First-principles data

formula & space group & method & result \\
\hline
Mg6Pd7Al16 & Fm-3m & r2SCAN & energy above hull 11 meV/atom; cohesive energy 3.84 eV/atom; states at Fermi level 0.31 per eV per atom; unenhanced Sommerfeld coefficient 20.9 mJ/(mol K²); density 4.62 g/cm³ \\
Ti$_{2}$MnFeIr$_{2}$Al$_{2}$ & P-4m2, no. 115 & r2SCAN & energy above hull 18 meV/atom; cohesive energy 5.59 eV/atom; states at Fermi level 0.49 per eV per atom; unenhanced Sommerfeld coefficient 9.28 mJ/(mol K²); density 9.61 g/cm³; formation energy with spin-orbit coupling -0.744 eV/atom \\
Ru$_{2}$Sb$_{3}$Te & Pm, no. 6 & r2SCAN & energy above hull 58 meV/atom; cohesive energy 4.02 eV/atom; states at Fermi level 0.19 per eV per atom; unenhanced Sommerfeld coefficient 2.70 mJ/(mol K²); density 8.72 g/cm³; formation energy with spin-orbit coupling -0.269 eV/atom \\
Mg5Sb & Cmmm & r2SCAN & energy above hull 108 meV/atom; cohesive energy 1.96 eV/atom; states at Fermi level 0.38 per eV per atom; unenhanced Sommerfeld coefficient 5.34 mJ/(mol K²); density 2.98 g/cm³; formation energy with spin-orbit coupling -0.106 eV/atom \\
V12Pt3As & Pmmm & r2SCAN & energy above hull 18 meV/atom; cohesive energy 5.23 eV/atom; states at Fermi level 1.22 per eV per atom; unenhanced Sommerfeld coefficient 46.1 mJ/(mol K²); density 9.73 g/cm³; formation energy with spin-orbit coupling -0.492 eV/atom \\
Sr-Au-In compound Sr$_{3}$Au$_{3}$In$_{8}$ & Immm, no. 71 & r2SCAN & energy above hull 60 meV/atom; cohesive energy 3.02 eV/atom; states at Fermi level 0.36 per eV per atom; unenhanced Sommerfeld coefficient 11.9 mJ/(mol K²); density 8.02 g/cm³; formation energy with spin-orbit coupling -0.533 eV/atom \\
Ti-Pd-Au compound Ti$_{4}$PdAu & P4/mmm, no. 123 & r2SCAN & energy above hull 38 meV/atom; cohesive energy 4.78 eV/atom; states at Fermi level 0.61 per eV per atom; unenhanced Sommerfeld coefficient 8.64 mJ/(mol K²); density 8.31 g/cm³; formation energy with spin-orbit coupling -0.417 eV/atom \\
hafnium zirconium manganese antimonide (Hf$_{3}$Zr$_{3}$MnSb$_{2}$) & P-62m, no. 189 & r2SCAN & energy above hull 0.0 meV/atom; cohesive energy 5.47 eV/atom; states at Fermi level 0.44 per eV per atom; unenhanced Sommerfeld coefficient 9.27 mJ/(mol K²); density 9.55 g/cm³; formation energy with spin-orbit coupling -0.534 eV/atom \\